First-principles data

With r²SCAN+rVV10, we obtain for K3BiTe3 [P2_13] a vibrational free energy at 50 K of 14 meV atom⁻¹, a vibrational free energy at 100 K of 5 meV atom⁻¹, a vibrational free energy at 200 K of -28 meV atom⁻¹, a vibrational free energy at 298 K of -74 meV atom⁻¹, a vibrational free energy at 600 K of -259 meV atom⁻¹ and a vibrational free energy at 1000 K of -564 meV atom⁻¹.
Calculations on Hf on Y's site next to interstitial H in cubic Y2O3 [Ia-3] with r2SCAN meta-GGA yield a trap level Et − Ev (+2/0) of 2.39 eV and a trap level Et − Ev (0/−1) of 4.53 eV.
Calculations on Ba4GeP [P4/mmm] (+5.4% shear strain between [110] and [001]) with DFT (PBEsol) yield a min. optical phonon freq. at Γ (imag. as negative) of 32.08 1/cm.
Calculations on Sr2NiPd3Sn4 [P-4m2] with r2SCAN meta-GGA yield a density of states at the Fermi level with spin-orbit coupling of 0.50 per eV per atom.